DFT results

We ran DFT (r2SCAN) on NbSeBr in R3m and found that its calculated least direct gap is 0.79 eV.

When CsInSe2 in C2/c is calculated with hybrid DFT (HSE06), the calculated band gap is 2.95 eV. When CsInSe2 (phase not stated) is measured, the band gap is 2.81 eV.

We ran DFT-PBE on chalcopyrite copper iron sulfide and found that its formation energy is -0.37 eV/atom. Experimentally, it has a formation enthalpy of -190.4 kJ/mol (tetragonal, 298 K).

We ran optB88-vdW on substitutional vanadium on the chromium site in CrRu2Sn in R-3m (1 in 8) and found that its spin polarisation near the Fermi level is 10.54 %, its net spin moment of the cell is 2.287 μB and its largest spin moment on one atom is 2.572 μB.

We ran PBE0 on the Na_Ca–F_i pair in fluorite calcium fluoride and found that its transition level above valence band (+1/0) is 1.19 eV, its transition level above valence band (0/-1) is 1.86 eV and its transition level above valence band (-1/-2) is 2.96 eV.

We ran r2SCAN+rVV10 on Cs2PtTeSe in Imm2 and found that its energy above hull is 15 meV/atom, its cohesive energy is 3.60 eV/atom, its density is 6.42 g/cm³ and its formation energy with spin-orbit coupling is -1.001 eV/atom.

When a Ho_Li center in Li3HoSb2 in P-3m1 (site 1a at 0 0 0) is calculated with r2SCAN with HSE06 band edges (remark: further charges may be stable; 4f levels left out), the transition level above valence band (+2/+1) is 0.11 eV, the transition level below conduction band (+2/+1) is 0.03 eV, the transition level above valence band (+1/0) is 0.13 eV and the transition level below conduction band (+1/0) is 0.01 eV.

We ran DFT (r2SCAN) on LuTi5Pt5AuGe6 in R3m and found that its formation energy is -0.89 eV/atom.

We ran r2SCAN with HSE06 band edges on interstitial Zn in Zn2TiO4 in P4322 (remark: further charges may be stable) and found that its zero phonon line (hole capture at charge +1) is 3.45 eV, its relaxation energy (hole capture at charge +1) is 0.77 eV, its mean phonon energy (hole capture at charge +1) is 69 meV, its lower bound on the Huang Rhys factor (hole capture at charge +1) is 11.2, its classical barrier to nonradiative capture (hole capture at charge +1) is 2.31 eV and its emission peak if radiative (hole capture at charge +1) is 2.67 eV.

When Y3NbO7 in C2221 is calculated with DFT (r2SCAN), the mean longitudinal polar phonon is 73 meV.

When MoRh6Sn in P4/mmm is calculated with DFT (r2SCAN), the volume is 14.6 Å³/atom.

When briartite (Cu2FeGeS4) (at 600 K) is calculated with DFT (r2SCAN), the median free path (heat carriers) is 70 nm, the median speed (heat carriers) is 2.7 km/s and the median lifetime (heat carriers) is 27 ps.